r2SCAN predicts that La3AsS3 (space group R3c) has a cell volume (hexagonal axes) of 1047 Å³, a number of formula units Z of 6 and a volume per atom of 24.94 Å³.
PBE predicts that Ag has a volume of the conventional unit cell of 71.41 Å³, a number of atoms in the cell of 4 and a volume per atom of 17.85 Å³.
MACE-MPA-0+D3(BJ) (machine-learned potential) predicts that InHOSe (space group P21/m, no. 11) has a cell volume V of 137.2 Å³ and a number of formula units Z of 2.
r2SCAN+rVV10 gives Ga2SiTe (space group I-42d, no. 122) a unit cell volume of 408.3 Å³ and a number of atoms in the cell of 16.
r2SCAN+rVV10 gives AlTe (space group P63/mmc, no. 194) a unit cell volume (Z = 4) of 250.8 Å³.
r2SCAN gives Fe7NiN2 (space group I4/mmm, no. 139) (remark: doubtful: two programs disagree under PBEsol) a unit cell volume of 215.9 Å³, a number of atoms in the cell of 20 and a volume per atom of 10.80 Å³.
r2SCAN gives BiO2 (space group C2/c, no. 15) a cell volume (24 atoms) of 343.0 Å³ and a volume per atom of 14.29 Å³.
optB86b-vdW predicts that NiAs-type MoN has a unit cell volume (Z = 2) of 39.78 Å³.
HSEsol gives W5MoNi2 (space group P-4m2, no. 115) a volume of the conventional unit cell of 113.3 Å³ and a number of formula units Z of 1.
revPBE predicts that α-Ga2O3 (space group R-3c, no. 167) has a volume of the conventional unit cell (hexagonal axes) of 312.6 Å³ and a number of atoms in the cell of 30.
PET-MAD-S 1.6 (machine-learned potential) predicts that ordered In0.5Al0.5As0.75Sb0.25 (space group Pm, no. 6) has a unit cell volume (8 atoms) of 215.9 Å³ and a volume per atom of 26.98 Å³.
LDA predicts that FeNiB2 (space group Amm2, no. 38) has a volume of the unit cell (8 atoms) of 60.51 Å³.
PBEsol gives TlAgTe (space group F-43m, no. 216) a unit cell volume (12 atoms) of 331.8 Å³ and a volume per atom of 27.65 Å³.
MACE-MPA-0 (machine-learned potential) predicts that Lu2Ge2O7 (space group C2/m, no. 12) has a volume of the unit cell (22 atoms) of 301.7 Å³.
r2SCAN predicts that α-P3N5 (space group C2/c) has a volume of the unit cell (Z = 4) of 394.2 Å³.
GFN1-xTB (tight binding) predicts that SnSiGe2 (space group Pmn21) has a unit cell volume of 204.4 Å³ and a number of formula units Z of 2.
r2SCAN+rVV10 gives TlHg3O2F3 (space group Cm, no. 8) a unit cell volume of 295.6 Å³ and a number of formula units Z of 2.
r2SCAN+rVV10 predicts that MoTe4Br (space group P-1, no. 2) has a conventional cell volume of 367.9 Å³, a number of atoms in the cell of 12 and a volume per atom of 30.66 Å³.
BEEF-vdW predicts that CdHg4SeS4 (space group P1, no. 1) has a unit cell volume of 283.8 Å³, a number of formula units Z of 1 and a volume per atom of 28.38 Å³.
AM05 predicts that NiO (space group P42/mmc, no. 131) has a cell volume of 38.45 Å³, a number of formula units Z of 2 and a volume per atom of 9.611 Å³.
r2SCAN+rVV10 predicts that FeZr4Ru3Te4 (space group Pm, no. 6) has a conventional cell volume (12 atoms) of 222.1 Å³.
LDA predicts that CoFe2Si (space group Fm-3m) has a unit cell volume of 163.7 Å³ and a number of formula units Z of 4.
PW91 predicts that Nb2Cu (space group P4/mmm, no. 123) has a volume of the conventional unit cell of 54.46 Å³ and a number of atoms in the cell of 3.
SOGGA predicts that TiAuIn2 (space group P4/mmm, no. 123) has a unit cell volume of 73.97 Å³, a number of formula units Z of 1 and a volume per atom of 18.49 Å³.